Calculated properties

We ran DFT (r2SCAN) on MnAg3Zn4 [P4/mmm] and found that its bulk elastic modulus is 104 GPa.
When rhombohedral InBS2 [R-3m, No. 166] is calculated with DFT (r2SCAN), the bulk elastic modulus is 20 GPa.
We ran DFT-PBEsol on rhombohedral Sr2PdPt [R3m, No. 160] and found that its bulk elastic modulus is 29 GPa.
We ran r²SCAN+rVV10 on BiO2 [C2/c] and found that its bulk elastic modulus is 93 GPa.
We ran DFT (r2SCAN) on Ca2Ga2Sn [Cmmm] and found that its bulk elastic modulus is 44 GPa.
When hexagonal HgHf4N3 [P6_3/mmc, No. 194] is calculated with DFT (r2SCAN), the bulk elastic modulus is 205 GPa.
When tetragonal MoRu2Ni2 [I4mm, No. 107] is calculated with PET-OMat-S (machine-learned potential), the bulk elastic modulus is 236 GPa.
We ran r²SCAN+rVV10 on C18H18AuN6NaO2S6 [P-1] and found that its bulk elastic modulus is 14 GPa.
We ran DFT (r2SCAN) on trigonal Mg6Ag2Zn [P-3m1, No. 164] and found that its bulk elastic modulus is 54 GPa.
We ran PET-OMat-S+D3(BJ) (machine-learned potential) on CdGa4P4Se [R3m] and found that its bulk elastic modulus is 74 GPa.
We ran DFT (r2SCAN) on cubic MnPt6In [Fm-3m, No. 225] and found that its bulk elastic modulus is 220 GPa.
We ran DFT (r2SCAN) on orthorhombic NbFePd4 [Cmmm, No. 65] and found that its bulk elastic modulus is 180 GPa.
When FeRuTe4 [P2/m] is calculated with DFT (r2SCAN), the bulk elastic modulus is 105 GPa.
We ran PET-OMat-S (machine-learned potential) on orthorhombic MoWIrPt5 [Amm2, No. 38] (1 + 1 superlattice) and found that its bulk elastic modulus is 272 GPa.
When monoclinic KEuP4O12 [P2_1/c, No. 14] is calculated with DFT (r2SCAN), the bulk elastic modulus is 57 GPa.
We ran r²SCAN+U on trigonal Sr3Mn2TiO9 [P-3m1, No. 164] and found that its bulk elastic modulus is 189 GPa.
When tetragonal MnFe2Ru [P4/mmm, No. 123] is calculated with DFT (r2SCAN), the bulk elastic modulus is 167 GPa.
When tetragonal Ca3LaZn4 [P4/mmm, No. 123] is calculated with DFT (r2SCAN), the bulk elastic modulus is 40 GPa.
When rhombohedral ordered SrSe0.5S0.5 [R-3m, No. 166] is calculated with r²SCAN+rVV10, the bulk elastic modulus is 50 GPa.
We ran DFT-PBEsol on Mg3WN3 [Cmcm] and found that its bulk elastic modulus is 142 GPa.
We ran DFT (r2SCAN) on hexagonal Y2CuAuSi2 [P-6m2, No. 187] and found that its bulk elastic modulus is 104 GPa.
We ran DFT-PBEsol on trigonal Ta2NbMo3C3 [P3m1, No. 156] and found that its bulk elastic modulus is 272 GPa.
When YMg12 [I4/mmm] is calculated with DFT (r2SCAN), the bulk elastic modulus is 41 GPa.
We ran DFT-PBEsol on hexagonal Nb3CoAl3Si2 [P-62m, No. 189] and found that its bulk elastic modulus is 179 GPa.
When orthorhombic Ti2Co7 [Fmmm, No. 69] is calculated with DFT (r2SCAN), the bulk elastic modulus is 179 GPa.
We ran DFT (r2SCAN) on trigonal Ni3P [P-3c1, No. 165] and found that its bulk elastic modulus is 224 GPa. Experimentally, Ni3P (schreibersite, I-4) has a bulk modulus of 195 GPa (298 K, isothermal, third-order Birch-Murnaghan fit, powder and single-crystal data, synchrotron XRD compression).
When CsAcSeS [P2/m] is calculated with PET-OMat-S (machine-learned potential), the bulk elastic modulus is 30 GPa.
When Ti4ZnN2 [Cmcm] is calculated with DFT (r2SCAN), the bulk elastic modulus is 193 GPa.
We ran DFT-PBEsol on tetragonal ordered LiMg0.5Cd0.5As [P-4m2, No. 115] and found that its bulk elastic modulus is 51 GPa.
We ran DFT (r2SCAN) on tetragonal LaIr2In7 [I4/mmm, No. 139] and found that its bulk elastic modulus is 83 GPa.
When TiSnS3 [Pnma] is calculated with r²SCAN+rVV10, the bulk elastic modulus is 36 GPa.
When triclinic Ba2YAlSe5 [P-1, No. 2] is calculated with r²SCAN+rVV10, the bulk elastic modulus is 38 GPa.